First-principles data

## Ba3Ti2MoO9 [C2/m]
r2SCAN+U results
bulk elastic modulus: 176 GPa

## NiGe2 [Pnnm]
SevenNet-0 (machine-learned potential) results
bulk elastic modulus: 114 GPa

## InAlSb2 [I-42d]
r2SCAN+rVV10 results
bulk elastic modulus: 52 GPa

## PbTi2O6 [C2/m]
r2SCAN+rVV10 results
bulk elastic modulus: 163 GPa